DFT results

With r2SCAN meta-GGA, we obtain for silver(II) fluorosulfate (AgS₂O₆F₂) [P2₁/c] an electrons per atom (filled shells, F 2p) of 5.4 and a band centre from the valence band top (filled shells, F 2p) of -5.40 eV.
With r2SCAN meta-GGA, we obtain for Sr₆Pd₂In [Immm] an electrons per atom (filled shells, Pd 4d) of 9.7, a band centre from the Fermi level (filled shells, Pd 4d) of -2.73 eV, an electrons per atom (filled shells, In 5s) of 1.7, a band centre from the Fermi level (filled shells, In 5s) of -5.04 eV, an electrons per atom (filled shells, In 5p) of 3.4 and a band centre from the Fermi level (filled shells, In 5p) of -0.99 eV.